According to HSE06, monoclinic MgInF5 (C2/c) has a calculated electronic band gap of 7.1 eV.
According to HSE06, orthorhombic CaFeO3 (Imma) has a calculated electronic band gap of 0.0 eV.
At the HSE06 level, monoclinic Rb2Cu2PaTe4 (C2/m) shows a calculated electronic band gap of 1.1 eV.
At the r2SCAN level, hexagonal Zr2TiZn6 (P6/mmm) shows a calculated electronic band gap of 0.0 eV.